DFT results

r²SCAN with HSE06 band edges predicts that the point defect Vac_K in KNb3O8 [Cmcm, No. 63] (at the chemical potential limit most favorable to the defect) (remark: further charges may be stable) has a defect formation energy with E_F halfway between the VBM and CBM of 1.71 eV.
r2SCAN predicts that Mg5Ag [Cm, No. 8] has a Re(ε) at 633 nm of -34 and an Im(ε) at 633 nm of 15.
r2SCAN predicts that Hf4TeS [P-6m2] (P-6m2 order with 50% unlike pairs) has a mean atomic volume of 21.5 Å^3/atom.
HSE06 + spin-orbit coupling predicts that Rb2TeSe4 [C2/m, No. 12] has a ratio of electrical conductivity to relaxation time at 900 K without doping of 0.00073 ×10¹⁸ per Ω m s.
r²SCAN+D3(BJ) predicts that ordered Ga0.875Al0.125Te0.125Se0.875 [P3m1, No. 156] has a mean atomic volume of 25.3 Å^3/atom.
r2SCAN predicts that YCuGa [P-6m2, No. 187] has a reflectance at a wavelength of 450 nm of 33 %, a reflectance at a wavelength of 550 nm of 57 %, a reflectance at a wavelength of 633 nm of 60 % and a reflectance at a wavelength of 650 nm of 60 %.
r²SCAN+rVV10 predicts that CICl2F3 [Cmce, No. 64] has a CBM effective mass of 4.50 m₀.
r²SCAN+rVV10 predicts that Pm-3m AuZn(110) on P63mc AlN(11-20) has a minimum atom–atom distance between film and substrate of 1.97 Å and an interfacial dipole of 0.605 eV.
r2SCAN predicts that LiCuZrSeS2 [Cmcm, No. 63] has an electron density-of-states effective mass of 2.5 m₀, an effective density of states at the conduction band edge at 300 K of 1e+20 cm^-3, a CB1–CB2 separation of 0.00 eV, a hole effective mass m_p* of 0.48 m₀, a hole density-of-states effective mass of 0.91 m₀ and a VB effective density of states at 300 K of 2.2e+19 cm^-3.
r²SCAN+rVV10 gives AgTeCl [C2/m, No. 12] a calculated band-gap energy of 0.00 eV.
r2SCAN gives CaCu9Cd2 [P4/mbm] a V_zz(Ca) of -1.02 ×10²¹ V/m², an asymmetry parameter of the electric field gradient at Ca of 0.00, an abs(C_Q) for Ca of 1.00 MHz, a highest Ca NQR frequency of 0.215 MHz, a V_zz(Cd) of 4.33 ×10²¹ V/m² and an asymmetry parameter of the electric field gradient at Cd of 1.
PBEsol predicts that Sc3As2S [Immm, No. 71] (remark: doubtful: the average over energy may be far from the value at the Fermi level itself, and can even change the other way) has a density of electronic states g(E) within roughly 0.2 eV on either side of the Fermi level of 0.293 states/eV per atom.